Q: What does PET-OMat-S (machine-learned potential) give for CdZn<sub>3</sub>Te<sub>4</sub> in P-43m?
A: The cell volume V (8 atoms) is 249.4 Å³.

Q: What does r²SCAN give for GaHfN in Pm?
A: The cell volume V is 1007 Å³, the number of formula units Z is 24 and the volume per atom is 13.98 Å³.

Q: What does r²SCAN give for Hf<sub>2</sub>Se<sub>3</sub> in P2<sub>1</sub>/m?
A: The cell volume V (10 atoms) is 232.2 Å³.

Q: What does rVV10 give for HfZrS2Te2 in P3m1?
A: The cell volume V is 165.1 Å³ and the number of formula units Z is 1.

Q: What does r²SCAN give for Ni<sub>3</sub>H in P6<sub>3</sub>22?
A: The cell volume V is 67.44 Å³ and the number of atoms in the cell is 8.

Task: estimate the r²SCAN result for Sm<sub>4</sub>N<sub>2</sub>S<sub>3</sub> in C2/m.
Answer: cell volume V (Z = 2) 410.8 Å³

Q: What does PBE give for Tm<sub>2</sub>CoAl<sub>2</sub>Ge<sub>4</sub> in Cmce?
A: The cell volume V is 637.9 Å³ and the number of atoms in the cell is 36.

Q: What does Stillinger-Weber (force field) give for Cd<sub>4</sub>SeS<sub>2</sub>Te in Pm?
A: The cell volume V is 221.3 Å³, the number of formula units Z is 1 and the volume per atom is 27.66 Å³.

Q: What does r²SCAN give for CsYTe<sub>3</sub>O<sub>8</sub> in R-3?
A: The cell volume V (hexagonal axes, Z = 6) is 1357 Å³.

Task: estimate the TM result for ZrNbMoRu in F-43m.
Answer: cell volume V 268.6 Å³, number of atoms in the cell 16 and volume per atom 16.79 Å³

Q: What does r²SCAN give for NaLiBe<sub>2</sub>P<sub>2</sub> in P-3m1?
A: The cell volume V is 93.06 Å³ and the number of formula units Z is 1.

Q: What does r²SCAN give for Cu<sub>16</sub>Zn<sub>8</sub>Sn<sub>7</sub>WS<sub>32</sub> in I-4?
A: The cell volume V (128 atoms) is 2522 Å³.